NaPd₃Hg₅ (#129) by r2SCAN -> unit cell volume 362.9 Å³, number of formula units Z 2
Ga₃SbAs₂ (#156) by LDA -> cell volume (6 atoms) 145.7 Å³
CsCuMo₃O₁₀ (#11) by HSE06 -> cell volume 457.5 Å³, number of formula units Z 2
Bi₃In₅O₁₂ (#230) by r2SCAN -> unit cell volume (160 atoms) 2322 Å³
SnGe (P3m1) by HISS -> unit-cell volume (8 atoms) 222.2 Å³, volume per atom 27.77 Å³
RuPb₂ (#140) by LDA -> unit-cell volume 254.7 Å³, number of formula units Z 4
Mn3RuSi4 (R3) by r2SCAN -> cell volume (hexagonal axes) 295.4 Å³, number of atoms in the cell 24
Tl (Im-3m) by PBE -> cell volume 63.05 Å³, number of atoms in the cell 2, volume per atom 31.53 Å³